Computed values

formula & symmetry & theory & DOS near E$_{F}$ (about ±0.2 eV) [states/eV per atom] & G$_{VRH}$ [GPa] & Hill-averaged Young's modulus [GPa] & C$_{11}$ [GPa] & C$_{12}$ [GPa] & C$_{13}$ [GPa] \\
\hline
BaLu$_{2}$As$_{2}$ & I4/mmm, no. 139 & DFT-PBEsol & 0.885 & 19.19 & 49.49 & 78.77 & 27.90 & 20.29 \\